First-principles data

Calculations on Mn2ZrS4 [P4_122, No. 91] (at 300 K) with DFT (r2SCAN) yield a lattice heat conductivity of 3.0 W m⁻¹ K⁻¹, a k_L (no isotope scattering) of 3.0 W m⁻¹ K⁻¹, a lattice contribution to the thermal conductivity with 100 nm grains of 1.7 W m⁻¹ K⁻¹, a lattice thermal diffusivity α_L of 1.6 mm²/s, a C_V per unit volume of 1.82 MJ/(m³ K) and an anharmonic phonon line width in % of frequency (heat-capacity-weighted average) of 3.5.
Calculations on hydrogen at an interstitial site (H_i) in RbZn4(BO3)3 [P2/c, No. 13] (in the growth that favours it most) with r2SCAN with HSE06 band edges yield a formation energy in the +1 charge state with the Fermi level at the valence band maximum of -1.77 eV and a formation energy in the -1 charge state with the Fermi level at the valence band maximum of 5.37 eV.
Calculations on the (100) surface of Ca2Si [P4/nmm] with DFT (r2SCAN) yield a surface energy γ of 0.59 J/m².
With DFT (r2SCAN), we obtain for CaZrV2O8 [I-4m2, No. 119] a G of 56.6 GPa, a Young's modulus of 151 GPa, a Poisson ratio of 0.33, a crystallographic density D_x of 3.97 g/cc, a bulk modulus under hydrostatic loading of 144 GPa and a universal elastic anisotropy (A_U) of 2.0.
Calculations on CuZn4O5 [Immm] with DFT (r2SCAN) yield a crystallographic density D_x of 6.934 g/cc, a mean NN distance of 2.125 Å, a cell length a of 3.012 Å, a lattice parameter b of 4.280 Å, a c lattice constant of 15.05 Å and an average Cu-site bond length (6 nearest neighbors) of 2.129 Å.
Calculations on Zn2Sn3O8 [P6_3mc, No. 186] with DFT (r2SCAN) yield a bulk-to-shear modulus ratio of 2.63, a longitudinal speed of sound of 5.73 km s⁻¹, a speed of sound (transverse waves) of 2.88 km s⁻¹, an average sound speed v_avg of 3.23 km s⁻¹, a Debye temperature of 418 K and a lower limit of lattice thermal conductivity of 1.2 W m⁻¹ K⁻¹.
With hybrid DFT (HSE06), we obtain for a Ba2GeSb4S10(101) slab [P4_2/mbc, No. 135] (terminated by half a plane of Ba, with half a plane of S, half a plane of Ba and SbS beneath, from the bulk band edges) a surface electron affinity (EA) of 3.14 eV.
With DFT (r2SCAN), we obtain for ordered In0.5Al0.5N [Pmc2_1, No. 26] an incompressibility of 172 GPa.
With MACE-MPA-0 (machine-learned potential), we obtain for Co3RuPtNi3 [Fmmm, No. 69] a lowest zone-center optical phonon frequency (negative if imaginary) of 77.65 1/cm.
Calculations on TlSbH2F8 [C2/m, No. 12] with DFT (r2SCAN) yield a r2SCAN gap without SOC of 4.78 eV.
Calculations on La6PSe5 [C2/m, No. 12] with r2SCAN+rVV10 yield a spectral position of the reflectivity minimum of 590 nm and a reflectivity at the dip of 11 %.
Calculations on V2AlC(0001) (P6_3/mmc) on AgLaOS(001) (P4/nmm) with r2SCAN+rVV10 yield a d_min (film–substrate) of 2.56 Å.
With DFT (PBEsol), we obtain for SrPbTe2 [R-3m, No. 166] a calculated E_g (direct) of 1.483 eV.
Calculations on Sr3Ga3Ge2TaO14 [P321, No. 150] with DFT (r2SCAN) yield a number of 4p electrons per germanium atom in filled states of 1.0, a VBM-referenced center of mass of the occupied Ge 4p partial DOS of -3.42 eV, a number of 5d electrons per tantalum atom in filled states of 2.3, a VBM-referenced center of mass of the occupied Ta 5d partial DOS of -3.17 eV, a number of 2p electrons per oxygen atom in filled states of 5.0 and a VBM-referenced center of mass of the occupied O 2p partial DOS of -1.79 eV.
Calculations on cobalt phosphosulphide [Pmn2_1, No. 31] with DFT (r2SCAN) yield an energy spacing of the two uppermost valence bands of 0.68 eV.
Calculations on CdZnTeS [R3m] with DFT (r2SCAN) yield a κ_L along the highest-κ direction at room temperature (r2SCAN, BTE) of 2.47 W m⁻¹ K⁻¹.
With PBEsol+DMFT at 600 K with a fixed double counting, paramagnetic, we obtain for D019 Fe3Ge a charge gap of the paramagnetic DMFT solution of 0.0 eV, a mass renormalisation factor within DMFT of 4.01, a DMFT electronic specific heat coefficient per formula unit of 118.0 mJ/(mol K²), a highest DMFT-calculated instantaneous local moment along the quantization axis of 2.24 Bohr magnetons and a largest long-lived local moment along one axis in paramagnetic DMFT of 1.58 Bohr magnetons.
Calculations on orthorhombic perovskite strontium zirconium trioxide [Pnma, No. 62] (on the r2SCAN structure) with hybrid DFT (HSE06) yield a calculated E_g^dir of 5.35 eV.
With r2SCAN+rVV10, we obtain for Rb2CdZn5O7 [Pmn21] an incompressibility of 100 GPa.
With DFT (r2SCAN), we obtain for Ti8Ga4CN3 [P-3m1, No. 164] an imaginary dielectric function ε_2 (interband only) at 3 eV of 13 and an imaginary dielectric function ε_2 (interband only) at 5 eV of 14.
With DFT (r2SCAN), we obtain for Ba3PtAu [C2/m] a Ba–Pt nearest-neighbor distance of 3.19 Å and a Ba–Au nearest-neighbor distance of 3.35 Å.
Calculations on ScPdAgZn [F-43m, No. 216] with DFT (r2SCAN) yield a density of states at the Fermi level of 0.50 per eV per atom.
Calculations on the (0001) surface of Bi2Ge3S6 [R3m] with r2SCAN+rVV10 yield a surface energy γ of 0.16 J/m².
Calculations on Ag2ZnSnTeS3 [Cm, No. 8] with r2SCAN+rVV10 yield a F_vib including zero-point energy at 50 K of 28 meV per atom, a F_vib including zero-point energy at 100 K of 22 meV per atom, a F_vib including zero-point energy at 200 K of -3 meV per atom, a F_vib including zero-point energy at 298 K of -38 meV per atom, a F_vib including zero-point energy at 600 K of -190 meV per atom and a F_vib including zero-point energy at 1000 K of -450 meV per atom.